LaMgCuSi2 (I-4m2) by r²SCAN -> reflectivity at 450 nm 51 %, reflectivity at 550 nm 49 %, reflectivity at 633 nm 48 %, reflectivity at 650 nm 47 %
Co2ZnB (C2/m) by r²SCAN -> shear elastic modulus 95.8 GPa, Young's modulus E 246 GPa, negative ratio of transverse to axial strain 0.28, D_calc 8.15 g/cm^3, bulk modulus (K) 190 GPa, universal anisotropy index A^U 0.30